DFT results

Q: What does r2SCAN meta-GGA give for orthorhombic Ca₂In₆Ga (Cmmm, #65)?
A: The unit-cell volume (18 atoms) is 469.1 Å³.

Q: What does r2SCAN meta-GGA give for tetragonal Mo₂GeSi₃ (P4/mmm, #123)?
A: The unit cell volume is 165.3 Å³ and the number of formula units Z is 2.

Q: What does MACE-MPA-0 (machine-learned potential) give for Ge2BiSb3Te8 (Pm)?
A: The unit cell volume (14 atoms) is 432.3 Å³.

Task: estimate the SevenNet-l3i5+D3(BJ) (machine-learned potential) result for stannite Cu₂CdSiTe₄ (I-42m, #121).
Answer: unit cell volume (16 atoms) 437.7 Å³ and volume per atom 27.36 Å³

Q: What does r2SCAN meta-GGA give for rhombohedral VPd₂Au (R3m, #160)?
A: The cell volume (hexagonal axes, 12 atoms) is 182.0 Å³.

Task: estimate the r2SCAN meta-GGA result for tetragonal Ce₅Ga₂Ge (I4/mcm, #140).
Answer: volume of the conventional unit cell 860.2 Å³ and number of formula units Z 4

Task: estimate the SevenNet-l3i5 (machine-learned potential) result for Sr2Pt3AuGa4 (P-4m2).
Answer: unit cell volume (Z = 1) 207.5 Å³

Task: estimate the MACE-MPA-0 (machine-learned potential) result for TiCd (Pm-3m).
Answer: volume of the unit cell (2 atoms) 37.88 Å³ and volume per atom 18.94 Å³

Task: estimate the r2SCAN meta-GGA result for hexagonal Nb₃AlC₂ (P6₃/mmc, #194).
Answer: conventional cell volume 161.1 Å³ and number of atoms in the cell 12

Task: estimate the DFT (PBE) result for platinum.
Answer: volume of the unit cell (4 atoms) 62.47 Å³

Task: estimate the HISS result for monoclinic ScInAl₂N₄ (C2/m, #12).
Answer: unit cell volume 158.3 Å³ and number of atoms in the cell 16

Q: What does AM05 give for hexagonal NbNi₂ (P6/mmm, #191)?
A: The conventional cell volume is 37.77 Å³ and the number of formula units Z is 1.

Q: What does r2SCAN meta-GGA give for triclinic TlPuHF₆ (P1, #1)?
A: The unit-cell volume is 150.2 Å³ and the number of atoms in the cell is 9.

Q: What does DFT (PBEsol) give for Sn4HgSe5 (I4/mmm)?
A: The unit-cell volume is 511.6 Å³ and the number of atoms in the cell is 20.

Q: What does r2SCAN meta-GGA give for tetragonal LiEu₂H₄ (I4/mmm, #139)?
A: The unit cell volume (Z = 2) is 175.7 Å³.

Q: What does DFT (PBEsol) give for tetragonal Ag₃Ni₃Sn₂ (P-4m2, #115)?
A: The conventional cell volume (Z = 1) is 120.9 Å³.

Q: What does vdW-DF3-opt1 give for rhombohedral Zr₄CN₃ (R-3m, #166)?
A: The volume of the unit cell (hexagonal axes, 24 atoms) is 291.7 Å³.

Task: estimate the HSE06 hybrid DFT result for L12 PtAu3 (Pm-3m).
Answer: volume of the unit cell 67.61 Å³ and number of formula units Z 1

Task: estimate the r2SCAN+rVV10 result for orthorhombic Pt₃Ni₂Ge₂Si₃ (Cmmm, #65).
Answer: unit-cell volume (20 atoms) 293.3 Å³

Q: What does r2SCAN meta-GGA give for arsenopyrite-type FeAsSe?
A: The conventional cell volume is 188.2 Å³, the number of formula units Z is 4 and the volume per atom is 15.69 Å³.

Task: estimate the DFT (PBEsol) result for Sn7S3SeTe3 (R3m).
Answer: unit cell volume (hexagonal axes, Z = 3) 1132 Å³

Task: estimate the SevenNet-0+D3(BJ) (machine-learned potential) result for monoclinic In₃GaSe₄ (Pm, #6).
Answer: cell volume 227.0 Å³ and number of formula units Z 1

Q: What does r2SCAN meta-GGA give for ZnGa2GeN4 (I-42m)?
A: The volume of the unit cell is 181.5 Å³ and the number of formula units Z is 2.

Q: What does DFT-LDA give for fcc rhenium?
A: The unit-cell volume (4 atoms) is 57.59 Å³.